DFT results

| crystal | space group | functional | result |
|---|---|---|---|
| In2Ga2NSb3 | P3m1 | DFT (r2SCAN) | cell volume (8 atoms) 214.0 Å³; volume per atom 26.75 Å³ |
| orthorhombic ordered W0.8Mo0.2C | Amm2, #38 | r2SCAN+SOC | cell volume 207.9 Å³; number of atoms in the cell 20; volume per atom 10.39 Å³ |
| Ni2GaP | P21/c | DFT-PBEsol | cell volume (16 atoms) 195.8 Å³ |
| LiMnZrF7 | Cmcm | PBE+U | cell volume (Z = 4) 591.6 Å³ |
| monoclinic Cd4In2AsPN8 | Pm, #6 | DFT-PBEsol | cell volume 221.1 Å³; number of formula units Z 1 |
| ZrNbN2 | Pmmn | DFT (r2SCAN) | cell volume (8 atoms) 91.10 Å³; volume per atom 11.39 Å³ |
| tetragonal Zr2Ir | I4/mcm, #140 | DFT (r2SCAN) | cell volume 244.5 Å³; number of atoms in the cell 12; volume per atom 20.37 Å³ |
| triclinic Cu5Cr2O10 | P-1, #2 | DFT (r2SCAN) | cell volume (Z = 1) 204.2 Å³; volume per atom 12.01 Å³ |
| tetragonal LiMgP | P4/nmm, #129 | BLYP | cell volume 119.1 Å³; number of formula units Z 2 |
| K2SiAs2 | Ibam | hybrid DFT (HSE06) | cell volume 597.4 Å³; number of atoms in the cell 20 |
| ilmenite CdSnO3 | R-3, #148 | PET-OMat-S (machine-learned potential) | cell volume (hexagonal axes, Z = 6) 408.4 Å³ |
| CrMn | P4/nmm | DFT (r2SCAN) | cell volume (Z = 2) 56.56 Å³; volume per atom 14.14 Å³ |